DFT results

Compound & Symmetry & Theory & Result \\
\hline
BVC$_{2}$ & R3m & MACE-MPA-0 (machine-learned potential) & cell volume (hexagonal axes, Z = 3) 107.2 Å³ \\
Ga$_{2}$LuAlO$_{6}$ & R3 & PBEsol & unit-cell volume (hexagonal axes) 307.6 Å³; number of atoms in the cell 30; volume per atom 10.25 Å³ \\
Sc$_{5}$InN$_{6}$ & C2/m & r2SCAN & conventional cell volume 278.1 Å³; number of atoms in the cell 24; volume per atom 11.59 Å³ \\
V$_{4}$Re$_{3}$ & R$\bar{3}$m & MACE-MPA-0 (machine-learned potential) & conventional cell volume (hexagonal axes) 296.9 Å³; number of atoms in the cell 21 \\